When Ag2TeSe (Cm) is calculated with r2SCAN+rVV10, the conventional cell volume is 211.4 Å³ and the number of formula units Z is 2. When B2 YAg is calculated with r2SCAN+rVV10, the conventional cell volume (Z = 1) is 46.94 Å³. We ran DFT (PBEsol) on MnIrCoSn (F-43m) and found that its conventional cell volume is 227.8 Å³, its number of atoms in the cell is 16 and its volume per atom is 14.24 Å³. We ran DFT (r2SCAN) on Bi2AlS4I (C2/m, #12) and found that its cell volume (Z = 2) is 423.3 Å³. When LaBi2O4I (P4/mmm, #123) is calculated with DFT (r2SCAN), the volume of the conventional unit cell (8 atoms) is 157.3 Å³. When Ir4Mn3Al (Im-3m, #229) is calculated with DFT (PBEsol), the conventional cell volume is 215.3 Å³ and the number of atoms in the cell is 16. We ran DFT (PBEsol) on byströmite (magnesium antimonate) and found that its unit cell volume is 203.9 Å³, its number of atoms in the cell is 18 and its volume per atom is 11.33 Å³. When TaNb3As2P2 (Pmm2, #25) is calculated with DFT (r2SCAN), the unit-cell volume (8 atoms) is 133.6 Å³. We ran DFT (r2SCAN) on Nb2Mo3 (C2/m) and found that its volume of the conventional unit cell is 164.9 Å³ and its number of formula units Z is 2. We ran hybrid DFT (HSE06) on Sr5Nb4O15 (P-3c1, #165) and found that its unit cell volume is 636.5 Å³ and its number of formula units Z is 2. When Hg2SiGePAs3 (P1, #1) is calculated with DFT (PBEsol), the unit cell volume is 189.4 Å³, the number of atoms in the cell is 8 and the volume per atom is 23.67 Å³. We ran DFT (r2SCAN) on CsSnF3 (Pm-3m) and found that its volume of the conventional unit cell is 106.1 Å³ and its number of formula units Z is 1. When B2 CdAu (Pm-3m, #221) is calculated with DFT (LDA), the unit-cell volume is 35.59 Å³ and the number of formula units Z is 1. We ran DFT (r2SCAN) on hcp palladium and found that its unit cell volume is 30.01 Å³ and its number of atoms in the cell is 2. When Cu2NF (P-4m2, #115) is calculated with PET-OMat-S (machine-learned potential), the unit cell volume (Z = 1) is 47.65 Å³. When Hg2SeS (Cmmm) is calculated with r2SCANh, the volume of the conventional unit cell (16 atoms) is 462.8 Å³. We ran DFT (PBEsol) on Ti3Co2Ag (P4/mmm, #123) and found that its volume of the unit cell (6 atoms) is 83.91 Å³. We ran DFT (r2SCAN) on Gd16Si8O37 (P1, #1) and found that its unit-cell volume is 824.1 Å³, its number of atoms in the cell is 61 and its volume per atom is 13.51 Å³. When Ca2Mn2Ga (C2/c, #15) is calculated with DFT (PBE), the unit cell volume (20 atoms) is 456.2 Å³ and the volume per atom is 22.81 Å³. We ran DFT (r2SCAN) on BaBeSi2O6 (Cc, #9) and found that its unit cell volume is 712.0 Å³ and its number of atoms in the cell is 40. When Ru5IrNi3 (P31m) is calculated with DFT (PBEsol), the unit cell volume (Z = 1) is 113.8 Å³. We ran PET-OMat-S (machine-learned potential) on Co2Ni2Cu3 (Imm2, #44) and found that its unit cell volume is 157.0 Å³, its number of formula units Z is 2 and its volume per atom is 11.22 Å³. We ran DFT (r2SCAN) on V2MoCr (Immm, #71) and found that its cell volume (Z = 2) is 105.9 Å³ and its volume per atom is 13.24 Å³. When Pt5SbSi (P4/mmm, #123) is calculated with HSEsol, the cell volume is 109.3 Å³, the number of atoms in the cell is 7 and the volume per atom is 15.61 Å³.